Q: What does DFT-r2SCAN give for Al6 Co5 (No. 71) (remark: metallic, and in good metals electrons carry most of the heat)?
A: The Pugh's ratio B/G is 1.36, the longitudinal wave speed c_L is 7.29 km/s, the transverse sound velocity is 4.44 km/s, the Debye velocity is 4.91 km/s, the θ_D is 635 K and the lower limit of lattice thermal conductivity is 1.7 W/m-K.

Q: What does DFT-r2SCAN give for an Ir3 Ni1 Y2(02-21) slab (No. 166) (no spin)?
A: The surface energy σ is 2.1 J m-2.

Task: estimate the r²SCAN+rVV10 result for Cu1 Sb1 Te3 (No. 11).
Answer: ε_2^inter(3 eV) 15 and ε_2^inter(5 eV) 6.5

Q: What does DFT-r2SCAN give for Pd2Pt3Cu3 (C2/m)?
A: The ε_2^inter(3 eV) is 12 and the ε_2^inter(5 eV) is 5.1.

Q: What does DFT-r2SCAN give for K1 O8 S2 Sm1 (No. 2)?
A: The energy separation between the two highest valence bands is 0.01 eV.

Q: What does r²SCAN+U give for Fe2 Ge1 O4 (No. 62)?
A: The shear modulus μ is 34 GPa and the Young modulus is 94 GPa.

Task: estimate the DFT-r2SCAN result for Ba3 Ca1 N6 Tc2 (No. 164).
Answer: calculated band gap E_g 1.3 eV

Task: estimate the r²SCAN+rVV10 result for C15H23NO5 (No. 1).
Answer: Pugh's ratio B/G 1.87, longitudinal wave speed c_L 4.14 km/s, transverse sound velocity 2.31 km/s, Debye velocity 2.58 km/s, θ_D 380 K and lower limit of lattice thermal conductivity 1.2 W/m-K

Q: What does r²SCAN with HSE06 band edges give for In vacancy in brownmillerite Sr2In2O5 (Ima2) (site 4b at 0.25 0.56 0.03, in the growth that favours it most)?
A: The E_f(q = +3, E_F = E_VBM) is 3.41 eV, the E_f(q = +2, E_F = E_VBM) is 3.03 eV, the E_f(q = +1, E_F = E_VBM) is 2.79 eV, the E_f(q = 0, E_F = E_VBM) is 2.86 eV, the E_f(q = -2, E_F = E_VBM) is 4.96 eV and the E_f(q = -3, E_F = E_VBM) is 6.41 eV.

Q: What does r²SCAN with HSE06 band edges give for a N_i center in Ca5 N6 Si2 (No. 12) (remark: further charges may be stable)?
A: The E_ZPL (electron capture, initial charge 0) is 2.10 eV, the d_FC (electron capture, initial charge state 0) is 0.97 eV, the mean phonon energy of the q → q − 1 electron-capture transition with q = 0 is 79 meV, the lower limit of the Huang-Rhys parameter for electron capture at q = 0 is 12.2, the classical ΔE_b for nonradiative electron capture at charge 0 is 0.33 eV and the PL peak position for radiative electron capture by the 0 charge state is 1.14 eV.

Task: estimate the DFT-r2SCAN result for Ta2RhC (R-3m).
Answer: average interband dielectric loss factor ε″ over the 800–2500 nm band 45

Q: What does DFT-r2SCAN give for Cu1 Fe1 Sc1 Zr1 (No. 216)?
A: The V/N is 17 Å3/atom.

Q: What does r²SCAN+rVV10 give for Mn1 S6 Ti2 (No. 12)?
A: The calculated band gap E_g is 0.1 eV.

Q: What does r²SCAN+rVV10 give for TiSi2(010) (Cmcm) on top of tetragonal HfO2(001) (remark: this method failed a lab check: work of separation)?
A: The ideal work of separation (W_sep) is 2.42 J m-2.

Q: What does DFT-r2SCAN give for Au4 Ba1 Ca2 La1 (No. 166)?
A: The shear modulus μ is 16.8 GPa, the Young modulus is 44.5 GPa, the Poisson ratio is 0.32, the mass density is 8.73 g/cm3, the bulk modulus is 36.6 GPa and the universal anisotropy is 2.3.

Task: estimate the DFT-r2SCAN result for a Ga1 Zn1(001) slab (No. 63).
Answer: work function 4.2 eV

Q: What does DFT-PBEsol give for Ca4 Pt1 (No. 10)?
A: The lowest zone-center optical phonon frequency (negative if imaginary) is 58.23 cm⁻¹.

Q: What does MACE-MPA-0 (machine-learned potential) give for Al1 C1 Co2 Fe1 (No. 123) (+1% biaxial strain in the (100) plane)?
A: The lowest zone-center optical phonon frequency (negative if imaginary) is 115.0 cm⁻¹.

Task: estimate the r²SCAN+rVV10 result for R-3m CdCl2(0001) on R-3m Sr2NI(11-20), fit 2.
Answer: ideal work of separation (W_sep) 0.264 J m-2, shortest interatomic distance across the interface 3.15 angstrom and interfacial dipole energy 1.06 eV

Q: What does MS0 give for C2 Ge3 Pb1 (No. 156) (-2.25% biaxial strain in the (11-20) plane)?
A: The density of states within about 0.2 eV of the Fermi energy is 0.095 states/eV per atom, the energy difference ΔE with respect to the unstrained lattice is 11.42 meV/atom and the average of the two in-plane principal stresses (tension taken as positive) is -4.721 GPa.

Q: What does DFT-r2SCAN give for a dilute Sn solute in B2 RhAl (Pm-3m) (remark: it replaces Al; with a chemical potential of -2.33 eV for the replaced atom)?
A: The impurity solution energy relative to its pure element is 0.13 eV.

Q: What does DFT-r2SCAN give for Co1 Ti1 Zn1 (No. 99)?
A: The shear modulus μ is 72.7 GPa, the Young modulus is 184 GPa, the Poisson ratio is 0.27, the mass density is 7.06 g/cm3, the bulk modulus is 132 GPa and the universal anisotropy is 0.34.

Q: What does r²SCAN+rVV10 give for Bi1 Cs1 Ge1 Te3 (No. 11)?
A: The mean atoms-in-molecules (AIM) charge on Cs is 0.77 e, the mean atoms-in-molecules (AIM) charge on Bi is 0.87 e, the mean atoms-in-molecules (AIM) charge on Ge is 0.33 e and the mean atoms-in-molecules (AIM) charge on Te is -0.66 e.

Task: estimate the r²SCAN with hybrid band edges result for amorphous Al0.7Si0.3O1.65/4H-SiC (remark: a learned potential made the glass).
Answer: valence band offset (VBO, barrier for holes from 4H-SiC into Al0.7Si0.3O1.65) 3.182 eV